Simulation summary

Mo$_{3}$As$_{2}$P (R32, rhombohedral) / MS0 / unit cell volume (hexagonal axes, Z = 3): 275.9 Å³
NaLaTi$_{2}$O$_{6}$ (R3, rhombohedral) / rev-vdW-DF2 / unit cell volume (hexagonal axes, Z = 3): 348.3 Å³
KO$_{3}$Br (R3m, rhombohedral) / DFT-PBEsol / unit cell volume (hexagonal axes): 249.7 Å³ / number of atoms in the cell: 15
InGaPSb (P4mm, tetragonal) / optB88-vdW / conventional cell volume (4 atoms): 105.5 Å³